Simulation summary

r²SCAN run on strontium scandium gallium oxide Sr2ScGaO5 [Ima2] finished: density ρ = 4.82 g/cm3, formation energy with respect to competing phases = -29 meV/atom, E_coh = 5.82 eV atom⁻¹
PBE run on lithium yttrium copper arsenide Li2YCuAs2 [P3m1] finished: density ρ = 5.18 g/cm3, formation energy with respect to competing phases = -9 meV/atom, E_coh = 3.69 eV atom⁻¹, density of states at the Fermi level = 0.02 per eV per atom
r2SCAN+rVV10 run on Ge7Sb2Se10 [Cm] finished: density ρ = 5.66 g/cm3, formation energy with respect to competing phases = 49 meV/atom, E_coh = 3.42 eV atom⁻¹
r²SCAN run on EuCu3Mn4O12 [Im-3] finished: density ρ = 6.58 g/cm3, formation energy with respect to competing phases = -13 meV/atom, E_coh = 4.89 eV atom⁻¹, density of states at the Fermi level = 0.42 per eV per atom
r2SCAN+rVV10 run on rock-salt SnSb [Fm-3m] finished: density ρ = 7.02 g/cm3, E_coh = 3.14 eV atom⁻¹, density of states at the Fermi level = 0.37 per eV per atom [observed: density 6.94 g/cm³ (B1)]
r2SCAN+rVV10 run on barium nickel gallium germanide BaNi2GaGe [Pnma] finished: density ρ = 6.50 g/cm3, formation energy with respect to competing phases = 59 meV/atom, E_coh = 4.28 eV atom⁻¹, density of states at the Fermi level = 0.40 per eV per atom
optB86b-vdW run on TlOCl [P4/nmm] finished: density ρ = 8.12 g/cm3, formation energy with respect to competing phases = 75 meV/atom, density of states at the Fermi level = 0.12 per eV per atom
r²SCAN run on Zr3Be5Zn [Cm] finished: density ρ = 4.98 g/cm3, formation energy with respect to competing phases = 46 meV/atom, E_coh = 4.37 eV atom⁻¹, density of states at the Fermi level = 0.56 per eV per atom
r²SCAN run on Zr3Ru [I-42m] finished: density ρ = 7.57 g/cm3, formation energy with respect to competing phases = 57 meV/atom, E_coh = 6.14 eV atom⁻¹, density of states at the Fermi level = 1.17 per eV per atom
r²SCAN run on SrRh3Sb2 [P6/mmm] finished: density ρ = 8.70 g/cm3, formation energy with respect to competing phases = 43 meV/atom, E_coh = 4.49 eV atom⁻¹, density of states at the Fermi level = 0.53 per eV per atom
PBE run on ScB2C [Pbam] finished: density ρ = 3.50 g/cm3, formation energy with respect to competing phases = 48 meV/atom, E_coh = 6.70 eV atom⁻¹, density of states at the Fermi level = 0.21 per eV per atom
r²SCAN run on chromium nickel phosphide CrNiP [Pnma] finished: density ρ = 6.62 g/cm3, formation energy with respect to competing phases = -121 meV/atom, E_coh = 4.45 eV atom⁻¹, density of states at the Fermi level = 0.15 per eV per atom
optB86b-vdW run on InOCl [Pmmn] finished: density ρ = 4.66 g/cm3, formation energy with respect to competing phases = -4 meV/atom [observed: density 4.64 g/cm³]
r2SCAN+rVV10 run on MgAlF5·2H2O [Imma] finished: density ρ = 2.58 g/cm3, formation energy with respect to competing phases = -5 meV/atom, E_coh = 4.53 eV atom⁻¹
PBE run on CsSmMgTe3 [Cmcm] finished: density ρ = 4.77 g/cm3, formation energy with respect to competing phases = -17 meV/atom
r²SCAN run on LaPd2Al [Pnma] finished: density ρ = 7.84 g/cm3, formation energy with respect to competing phases = -8 meV/atom, E_coh = 4.84 eV atom⁻¹, density of states at the Fermi level = 0.47 per eV per atom